First-principles data

## hexagonal GaAuHf (P6$_{3}$mc)
DFT (r2SCAN) results
total spin moment: 0.00 μB per formula unit

## orthorhombic NbTaBC (Cmcm)
DFT (r2SCAN) results
total spin moment: 0.00 μB per formula unit

## trigonal Hf$_{4}$Sb$_{2}$N$_{3}$ (P$\bar{3}$m1)
DFT (r2SCAN) results
total spin moment: 0.00 μB per formula unit

## tetragonal RhCoSi$_{4}$ (I4$_{1}$/amd)
DFT (r2SCAN) results
total spin moment: 0.00 μB per formula unit

## orthorhombic Ca$_{4}$SeS$_{3}$ (Cmmm)
r²SCAN+rVV10 results
total spin moment: 0.00 μB per formula unit

## YbHg2 (P6/mmm)
OFR2 results
total spin moment: 0.00 μB per formula unit

## cubic ZnNaN (P2$_{1}$3)
DFT (r2SCAN) results
total spin moment: 0.00 μB per formula unit

## orthorhombic GaCa$_{4}$Se$_{3}$ (Cmcm)
DFT (r2SCAN) results
total spin moment: 0.00 μB per formula unit